Calculations on FeNi3Pd6 [P21/m] with DFT (r2SCAN) yield a Fe 3d partial density of states at the Fermi level per eV per Fe atom of 0.76, a Ni 3d partial density of states at the Fermi level per eV per Ni atom of 0.96 and a Pd 4d partial density of states at the Fermi level per eV per Pd atom of 0.42. Calculations on V2PdLi [P4/mmm] with MS1 (remark: doubtful) yield a ⟨vF⟩ of 3.014 10⁵ m/s. Calculations on B_O in α-aluminium oxide [R-3c, #167] with r²SCAN with HSE06 band edges (remark: further charges may be stable) yield a (+3/+2) CTL above the VBM of 3.50 eV, a (+3/+2) CTL below the CBM of 4.60 eV, a (+2/+1) CTL above the VBM of 4.44 eV, a (+2/+1) CTL below the CBM of 3.65 eV, a (+1/0) CTL above the VBM of 4.61 eV and a (+1/0) CTL below the CBM of 3.48 eV. With r²SCAN with spin–orbit coupling, we obtain for conduction electrons in Ca3In2P4 [Pnnm, #58] an absolute Seebeck coefficient S(T = 900 K) at doping level N = 1e+18 cm⁻³ of -614 uV/K, an absolute Seebeck coefficient S(T = 900 K) at doping level N = 1e+19 cm⁻³ of -420 uV/K, an absolute Seebeck coefficient S(T = 900 K) at doping level N = 1e+20 cm⁻³ of -227 uV/K and an absolute Seebeck coefficient S(T = 900 K) at doping level N = 1e+21 cm⁻³ of -72 uV/K. With r²SCAN+rVV10 with HSE06 band edges, we obtain for Imma Zn2SnO4(001) [spinel (100)] on I-42d CuAlTe2(001) a band offset VBM(Zn2SnO4) − VBM(CuAlTe2) of -2.81 eV and a band offset CBM(Zn2SnO4) − CBM(CuAlTe2) of -2.11 eV. With DFT (r2SCAN), we obtain for La3IrIn [Cmmm, #65] an ε2^inter(0.5 eV) of 66, an ε2^inter(0.75 eV) of 49, an ε2^inter(1 eV) of 36, an ε2^inter(1.25 eV) of 26, an ε2^inter(1.5 eV) of 24 and an ε2^inter(2 eV) of 18. Calculations on In5Te6 [C2/m, #12] with r²SCAN+rVV10+SOC yield a cell volume per atom of 30.5 Å³ per atom. With rMS-RPBEl, we obtain for a (100)-oriented La2AgSn2 surface [P4/mbm, #127] (11.4 Å thick film) a DOS within ~0.2 eV of EF of 0.729 states/eV per atom. Calculations on P_Ge in GeSi3 [P-4m2, #115] (growth conditions giving the lowest defect formation energy) with r²SCAN with HSE06 band edges (remark: further charges may be stable) yield a formation energy (charge +1, Fermi level at VBM) of -0.21 eV and a formation energy (charge 0, Fermi level at VBM) of 0.69 eV. With r²SCAN+rVV10, we obtain for C16H24Mn3N22O10 [P-1, #2] an effective mass of electrons of 18.00 m_e. Calculations on Ti4Nb4Rh [I4/mmm] with DFT (r2SCAN) yield a real part of the dielectric function at 633 nm of -7.6 and a dielectric loss factor ε″ at 633 nm wavelength of 26. Calculations on Cu3Ni [Pmm2, #25] with DFT (PBEsol) yield a ΔEf of 0.02 eV atom⁻¹. Calculations on Y2PdAl6 [P-3m1, #164] with DFT (r2SCAN) yield an Y 4d partial density of states at the Fermi level per eV per Y atom of 0.77, a Pd 4d partial density of states at the Fermi level per eV per Pd atom of 0.25 and an Al 3p partial density of states at the Fermi level per eV per Al atom of 0.25. Calculations on La3Ni8Cu [R3m, #160] with DFT (r2SCAN) yield a resistivity–mean free path product along the worst axis of 37.2 ×10⁻¹⁶ Ω m². Calculations on U2Mn3Si5 [P4/mnc, #128] with DFT (r2SCAN) yield an occupation n_3p per Si atom of 2.7 and a centre of gravity of the occupied Si 3p states with respect to the Fermi energy of -3.83 eV. With DFT (r2SCAN), we obtain for Mg5ZnN4 [Pmmn, #59] an electron–LO-phonon coupling constant αe of 0.752, an electron polaron binding energy of 47 meV, a polaron mass for electrons of 0.21 m_e, a Fröhlich α (holes) of 2.44, a binding energy of the hole polaron of 153 meV and a hole-polaron mass m_pol of 2.6 m_e. Calculations on AuRh2S4 [Fd-3m] with DFT (r2SCAN) yield a modulus of rigidity (G) of 21.5 GPa, a Young's modulus of 60.8 GPa, a Poisson ratio of 0.42, a ρ_calc of 6.98 g/cm³, a K of 121 GPa and a universal anisotropy factor AU of 0.02. Calculations on CaCo2CP [Cmcm, #63] with DFT (r2SCAN) yield a Ca-site Vzz of 1.80 ×10²¹ V/m², a calcium electric field gradient (EFG) asymmetry parameter of 0.82, an absolute value of the nuclear quadrupole coupling constant of calcium of 1.78 MHz, a maximum calcium nuclear quadrupole resonance (NQR) frequency of 0.354 MHz, a Co-site Vzz of 4.25 ×10²¹ V/m² and a cobalt electric field gradient (EFG) asymmetry parameter of 0.20. With hybrid DFT (HSE06), we obtain for a random alloy of Lu0.9Bi0.1VO4 [I41/a] a calculated band gap including spin-orbit coupling of 3.73 eV. With DFT (r2SCAN), we obtain for CaNi2Zn3 [P6/mmm, #191] a modulus of rigidity (G) of 40.6 GPa, a Young's modulus of 107 GPa, a Poisson ratio of 0.32, a ρ_calc of 6.37 g/cm³, a K of 97.6 GPa and a universal anisotropy factor AU of 0.04. Calculations on Pb substituting for Ti (14-fold site) in Ti4GeN2 [Cmcm] (1 in 24) with DFT (r2SCAN) yield a DOS within ~0.4 eV of EF of 0.495 states/eV per atom. With r²SCAN+U and HSE06, we obtain for MgFeTeO6 [P312, #149] (remark: signs depend on the cell's orientation) a piezoelectric modulus e14 of 0.16 C m⁻² and a piezoelectric modulus e22 of -0.43 C m⁻². With DFT (r2SCAN), we obtain for MgRu5Ga6 [Immm, #71] a Mg-site Vzz of 1.24 ×10²¹ V/m², a magnesium electric field gradient (EFG) asymmetry parameter of 0.72, an absolute value of the nuclear quadrupole coupling constant of magnesium of 5.96 MHz and a maximum magnesium nuclear quadrupole resonance (NQR) frequency of 1.65 MHz. Calculations on Cu2InGaSe4 [I-4, #82] with DFT (r2SCAN) yield a ρ_calc of 5.617 g/cm³, an average nearest-neighbor distance ⟨dNN⟩ of 2.442 Å, a unit-cell edge length a of 5.704 Å, a unit-cell edge length c of 11.41 Å, an average bond length from Ga to its 4 closest atoms of 2.441 Å and an average bond length from In to its 4 closest atoms of 2.609 Å.